First-principles data

In₂HgCu₂S₅ in C222₁; hybrid DFT (HSE06); calculated min. direct gap 0.94 eV; calculated electronic band gap Eg with SOC included 0.94 eV
MoBrCl₃ in P1̄; r2SCAN+U+rVV10; mh* at 12° from [111] 2.9 m_e; mh* at 4° from [111̄] 7.3 m_e; mh* at 9° from [11̄0] 39 m_e